Simulation summary

aluminium bromide (AlBr3) [C2/m] was studied in r2SCAN + SOC, where its r2SCAN gap with the coupling equals 4.14 eV.